dimethylgermanium bis(methylamide) (330 °C) was studied in B3LYP-D3(BJ) saddle energies with OrbMol vibrations in transition-state theory and a hole-coating simulation, where its log10 hole-coating exposure (Pa·s) equals 2.97.
Within B3LYP-D3(BJ) saddle energies with OrbMol vibrations in transition-state theory and a hole-coating simulation, the H3Si(NHMe) precursor at a process temperature of 300 °C is found to have a log10 hole-coating exposure (Pa·s) of 4.93.